{"compound": "GaInAg2S4", "space_group": "I-4, No. 82", "method": "r²SCAN", "remark": "signs depend on the cell's orientation", "second-order non-linear optical coefficient d14 [pm/V]": 15.2, "second-order non-linear optical coefficient d31 [pm/V]": -11.9}
{"compound": "AuRhNb6", "space_group": "Pm-3, No. 200", "method": "GGA-PBEsol", "lowest zone-center optical phonon frequency (negative if imaginary) [cm⁻¹]": 84.11, "electron-phonon coupling parameter": 0.854, "electron MFP at room temperature [nm]": 1.746}
{"compound": "NaCl-type LiH", "system": "calculated at 300 K", "method": "r²SCAN", "median mean free path of heat carriers [nm]": 23, "median velocity of the phonons responsible for heat conduction [km s⁻¹]": 6.5, "median phonon scattering time for heat-carrying modes [ps]": 3.7}
{"compound": "TiV2SiC4", "space_group": "P3m1, No. 156", "system": "under uniaxial strain of +2.25% in the [0001] direction, other dimensions fixed", "method": "GGA-PBEsol", "lowest zone-center optical phonon frequency (negative if imaginary) [cm⁻¹]": 92.50}
{"compound": "GaAsO4", "space_group": "C2221", "system": "at 600 K", "method": "r²SCAN", "median velocity of the phonons responsible for heat conduction [km s⁻¹]": 2.4}
{"compound": "Sn2GeSi", "space_group": "I-42d, No. 122", "system": "calculated at 600 K", "method": "r²SCAN", "frequency at which the normalised accumulated lattice thermal conductivity reaches 50% [cm⁻¹]": 35, "frequency at which the normalised accumulated lattice thermal conductivity reaches 90% [cm⁻¹]": 70}
{"compound": "SnAlPtIrHf2Li2", "space_group": "Cc, No. 9", "method": "r²SCAN", "magnetic moment [μB per atom]": 0.00}
{"compound": "La4GeSi", "space_group": "Pmmn, No. 59", "method": "r²SCAN", "La 5d PDOS per atom integrated over occupied states": 2.2, "DOS-weighted average of E − EF over occupied La 5d states [eV]": -1.59, "La 4f PDOS per atom integrated over occupied states": 0.2, "DOS-weighted average of E − EF over occupied La 4f states [eV]": -1.17, "Ge 4s PDOS per atom integrated over occupied states": 1.4, "DOS-weighted average of E − EF over occupied Ge 4s states [eV]": -7.96}
{"compound": "C4H6CdN8S2", "space_group": "P21/c, No. 14", "method": "r2SCAN+rVV10", "average QTAIM atomic volume of Cd [Å3]": 16.3, "average QTAIM atomic volume of C [Å3]": 8.1, "average QTAIM atomic volume of N [Å3]": 12.1, "average QTAIM atomic volume of H [Å3]": 5.9, "average QTAIM atomic volume of S [Å3]": 25.2}
{"compound": "RuFeMnAs", "space_group": "F-43m, No. 216", "method": "HSE", "calculated band gap [eV]": 0.00}
{"compound": "In2SrS4", "space_group": "Fddd, No. 70", "system": "In on the Sr site, site (0.12, 0.37, 0.12), multiplicity 16, Wyckoff letter f", "method": "r2SCAN+rVV10 with HSE06 band edges", "unpaired-spin count for q = +1": 0.00, "unpaired-spin count for q = 0": 1, "unpaired-spin count for q = -1": 0.00}
{"compound": "SnNi2Zr", "space_group": "P63/mmc, No. 194", "method": "DFT-LDA", "N(E) within ~0.2 eV of EF [states/eV per atom]": 0.683}